According to DFT (r2SCAN), Cu1 Y1 Zn1 [P-62m, no. 189] has a L* (CIELAB colour) of 77, a color coordinate a* of -3, a b* value of -4 and a CIE 1976 a,b chroma of 5.
According to DFT (r2SCAN), Mg8RuIn2 [Immm] has a L* (CIELAB colour) of 84, a color coordinate a* of -1, a b* value of -3 and a CIE 1976 a,b chroma of 3.
At the DFT (r2SCAN) level, Al6 Ir1 Sr1 [P4/mmm, no. 123] shows a L* (CIELAB colour) of 74, a color coordinate a* of 2, a b* value of -2 and a CIE 1976 a,b chroma of 3.
According to DFT (r2SCAN), Ba2 Dy1 O6 Re1 [Fm-3m, no. 225] has a L* (CIELAB colour) of 37, a color coordinate a* of -4, a b* value of -12 and a CIE 1976 a,b chroma of 12.
According to DFT (r2SCAN), Ba1 La1 Ni2 [Amm2, no. 38] has a L* (CIELAB colour) of 77, a color coordinate a* of 0.00, a b* value of -1 and a CIE 1976 a,b chroma of 1.
According to r2SCAN+rVV10, As6 Sc2 Sr3 Zr1 [C2/m, no. 12] has a L* (CIELAB colour) of 66, a color coordinate a* of -2, a b* value of 8 and a CIE 1976 a,b chroma of 8.
At the DFT (r2SCAN) level, Ag1 Sc4 Zn3 [R-3m, no. 166] shows a L* (CIELAB colour) of 73, a color coordinate a* of 2, a b* value of 0.00 and a CIE 1976 a,b chroma of 2.
At the DFT (r2SCAN) level, Ni1 Pd2 Si1 [Cmcm, no. 63] shows a L* (CIELAB colour) of 79, a color coordinate a* of 0.00, a b* value of 6 and a CIE 1976 a,b chroma of 6.
According to r2SCAN+rVV10, Bi1 La1 Li1 [P6_3/mmc, no. 194] has a L* (CIELAB colour) of 71, a color coordinate a* of -6, a b* value of 2 and a CIE 1976 a,b chroma of 6.
At the DFT (r2SCAN) level, Ca2 Rh9 Y1 [R-3m, no. 166] shows a L* (CIELAB colour) of 85, a color coordinate a* of 0.00, a b* value of 3 and a CIE 1976 a,b chroma of 3.
At the DFT (r2SCAN) level, Ba1 Mg6 Sr1 [Amm2, no. 38] shows a L* (CIELAB colour) of 87, a color coordinate a* of 5, a b* value of 4 and a CIE 1976 a,b chroma of 6.
At the DFT (r2SCAN) level, Sc5MgAl6 [Immm] shows a L* (CIELAB colour) of 81, a color coordinate a* of 0.00, a b* value of 1 and a CIE 1976 a,b chroma of 1.
At the DFT (r2SCAN) level, Ag3 Ga1 Sr1 [I4mm, no. 107] shows a L* (CIELAB colour) of 88, a color coordinate a* of 0.00, a b* value of 0.00 and a CIE 1976 a,b chroma of 0.00.
At the DFT (r2SCAN) level, LaNiPtGa2 [P4/nmm] shows a L* (CIELAB colour) of 78, a color coordinate a* of 3, a b* value of 5 and a CIE 1976 a,b chroma of 6.
According to r2SCAN+rVV10, AuIn2Te [R-3m] has a L* (CIELAB colour) of 84, a color coordinate a* of 2, a b* value of 0.00 and a CIE 1976 a,b chroma of 2.
At the DFT (r2SCAN) level, B4 Nb3 W1 [Pm, no. 6] shows a L* (CIELAB colour) of 77, a color coordinate a* of 0.00, a b* value of 2 and a CIE 1976 a,b chroma of 2.